| formula | symmetry | functional | distance to the next valence band [eV] |
|---|---|---|---|
| Bi2SnTe4 | R-3m | r²SCAN+rVV10 | 0.44 |